Simulation summary

r²SCAN+rVV10 run on In₅BiSe (P3̄m1) finished: mean atomic volume = 29.8 A^3/atom
r²SCAN run on NiPtO₃ (R3̄) (remark: not the ground state) finished: mean atomic volume = 10.5 A^3/atom